[r²SCAN] tetragonal Cd2 Hg1 S3 (P-4m2): lowest optical phonon at the zone centre (negative if imaginary) = 23.03 cm⁻¹, mean lattice thermal conductivity at 300 K = 1.632 W/(m K), lattice thermal conductivity across the c axis at 300 K = 2.033 W/(m K), mean lattice thermal conductivity at 300 K with a single isotope of each element = 1.658 W/(m K)
[r²SCAN] orthorhombic Nb1 W1 Zr1 (Imma): volume = 19.3 Å³/atom
[HSE06] orthorhombic Sn1 Te5 Zn4 (Imm2): formation energy = -0.46 eV/atom
[r²SCAN] monoclinic O4 Pd1 Sc1 Zn1 (C2/c): energy above hull = 84 meV/atom, cohesive energy = 4.96 eV/atom, density = 5.69 g/cm³
[r²SCAN] monoclinic As1 Cu5 Se6 (C2/m): volume = 17.9 Å³/atom
[r²SCAN] cubic Ga1 Pd1 Sn1 (F-43m): states at the Fermi level per eV per atom of its element (Pd 4d) = 0.16, states at the Fermi level per eV per atom of its element (Ga 4s) = 0.081, states at the Fermi level per eV per atom of its element (Ga 4p) = 0.28, states at the Fermi level per eV per atom of its element (Sn 5s) = 0.065, states at the Fermi level per eV per atom of its element (Sn 5p) = 0.34
[HSE06 + SOC] hexagonal F1 La1 Te1 (P6_3/mmc): undoped carriers of each sign (900 K) = 6.1e+15 per cm³
[HSE06] trigonal F1 Rh1 S1 (P3m1), V_F defect: transition level above valence band (0/-1) = 1.38 eV, transition level below conduction band (0/-1) = 0.67 eV
[r²SCAN] hexagonal Ca1 Zn2 (P6_3/mmc): root mean square Fermi speed = 0.64 ×10⁶ m/s, coupling weighted logarithmic mean phonon energy = 13 meV, coupling weighted root mean square phonon energy = 15 meV, lambda times mean square phonon energy = 93 meV², phonon energy below which half of lambda lies = 13 meV, highest phonon energy = 27 meV
[r2SCAN+rVV10] monoclinic Ca1 S6 Sr2 U1 (P2_1/c): mean Bader charge (Sr) = 1.57 e, mean Bader charge (Ca) = 1.51 e, mean Bader charge (U) = 2.21 e, mean Bader charge (S) = -1.14 e
[HSE06] (010) monoclinic Hf1 Mg1 O6 Y2 surface (P2_1/c), 8.5 Å film: mean distance to the nearest neighbour = 2.058 Å, distance between the film's outermost nuclei = 7.354 Å, shortest distance between two atoms = 1.936 Å
[r²SCAN] Ir2Ga (Cmc21): field gradient Vzz (Ga) = -4.66 ×10²¹ V/m², field gradient's asymmetry (Ga) = 0.70, quadrupole coupling size (Ga) = 19.3 MHz, highest NQR line (Ga) = 10.4 MHz